Calculated properties

Formula & Space group & Case & Method & Remark & Result \\
\hline
ScAlTe2 & P-3m1 & 4 + 4 superlattice & LDA & - & electronic density of states near the Fermi level (within about 0.4 eV) 0.491 states/eV per atom \\
RuPt$_2$Ni$_2$Al$_5$ & P4mm & neutral platinum antisite on the nickel site (Pt$_{\mathrm{Ni}}$) (14-fold site), supercell size: 40 atoms & r2SCAN+rVV10 & - & electronic density of states near the Fermi level (within about 0.4 eV) 0.355 states/eV per atom \\
La$_3$Cu$_2$Al$_3$ & P2$_1$/m & zinc atom occupying an aluminum lattice site (Zn$_{\mathrm{Al}}$) (9-fold site), 1-in-12 replacement & HSE & - & electronic density of states near the Fermi level (within about 0.4 eV) 0.595 states/eV per atom \\
LaNi$_6$Si$_4$ & P$\bar{6}$m2 & gallium atom occupying a silicon lattice site (Ga$_{\mathrm{Si}}$) (9-fold site), 1-in-12 replacement & TM & - & electronic density of states near the Fermi level (within about 0.4 eV) 0.576 states/eV per atom \\
Cu$_2$Bi$_5$O$_{12}$ & C2/m & neutral bismuth-site vacancy (V$_{\mathrm{Bi}}$) (site 2 of 3), supercell size: 38 atoms & GGA-PBEsol & - & electronic density of states near the Fermi level (within about 0.4 eV) 0.414 states/eV per atom; spin polarisation in the vicinity of the Fermi level 1.65 %; cell spin magnetic moment 2.916 Bohr magnetons; highest spin moment of any atom 0.676 Bohr magnetons \\
AgCu$_3$V$_4$O$_{12}$ & Im$\bar{3}$ & - & r2SCAN+D3(BJ) & doubtful: a missing or small moment may come from starting with too little spin, or none & electronic density of states near the Fermi level (within about 0.4 eV) 0.376 states/eV per atom \\
NbVB$_8$ & C2/m & - & HSE & - & electronic density of states near the Fermi level (within about 0.4 eV) 0.251 states/eV per atom; VRH shear modulus G 216.2 GPa; VRH-averaged elastic modulus E 509.5 GPa; maximum phonon frequency at Γ (simulation cell) 905.3 1/cm; alloy formation enthalpy from the Immm parent compounds VB$_4$ and NbB$_4$ 32.81 meV per atom; VRH Poisson's ratio 0.178 \\
Ti$_4$V$_3$C$_3$N$_4$ & R3m & manganese atom occupying a vanadium lattice site (Mn$_{\mathrm{V}}$) (site 3 of 3), 11.1% Mn substitution & r²SCAN & doubtful: the cells may be in different spin or electronic states, so their differences needn't come from the stated change & electronic density of states near the Fermi level (within about 0.4 eV) 0.391 states/eV per atom; spin polarisation in the vicinity of the Fermi level 10.62 %; cell spin magnetic moment 5.717 Bohr magnetons \\
Ba4Ga3Ge & Pmm2 & neutral Ga vacancy (site 1 of 3), 32-atom cell & GGA-PBEsol & - & electronic density of states near the Fermi level (within about 0.4 eV) 0.900 states/eV per atom \\
Ti$_4$AuGa$_3$ & P4/mmm & tin atom occupying a gallium lattice site (Sn$_{\mathrm{Ga}}$) (site 2 of 2), 1-in-12 replacement & BEEF-vdW & - & electronic density of states near the Fermi level (within about 0.4 eV) 0.810 states/eV per atom \\
MgTiZn2 & P4/mmm & Li substituting for Zn, 1 in 16 & r²SCAN & - & electronic density of states near the Fermi level (within about 0.4 eV) 0.536 states/eV per atom \\
Ta$_5$Si$_3$ (pentatantalum trisilicide) & I4/mcm & at the lattice parameters of Pu$_5$Si$_3$ & LDA (VWN) & - & electronic density of states near the Fermi level (within about 0.4 eV) 0.663 states/eV per atom \\